{"compound": "V3W", "space_group": "Immm", "method": "DFT-LDA", "theoretical band-gap energy [eV]": 0.0}
{"compound": "Ca2Rh3As", "space_group": "R-3m", "system": "biaxially strained by +1% in the (0001) plane", "method": "PBEsol+DMFT", "theoretical band-gap energy [eV]": 0.0}
{"compound": "Mo2GaSi", "space_group": "P63/mmc", "method": "r2SCAN meta-GGA", "theoretical band-gap energy [eV]": 0.0}
{"compound": "InAsSe", "space_group": "Pnma", "method": "GW (G0W0 from r2SCAN)", "theoretical band-gap energy [eV]": 1.4}
{"compound": "Sr2IrH5", "space_group": "I4mm", "method": "N12-SX", "theoretical band-gap energy [eV]": 1.2}
{"compound": "K2Ag(CO3)2", "space_group": "C2/m", "method": "HSE06 hybrid DFT", "theoretical band-gap energy [eV]": 1.9}
{"compound": "CsAgPdCl6", "space_group": "P312", "method": "HSE06 hybrid DFT", "theoretical band-gap energy [eV]": 1.7}
{"compound": "Ti2CrN3", "space_group": "I4/mmm", "system": "-2.25% (001) biaxial strain, out-of-plane dimension fixed", "method": "DFT (PBEsol)", "theoretical band-gap energy [eV]": 0.0}